Simulation summary

| compound | symmetry | method | remark | formation enthalpy [eV/atom] |
|---|---|---|---|---|
| Hf2Co3NiSi4 | P-4m2 | DFT-r2SCAN | doubtful | -0.72 |
| monoclinic Zr₂Ti₂Te₃Se₄S | Pm, monoclinic | r2SCAN+D3(BJ) | - | -1.26 |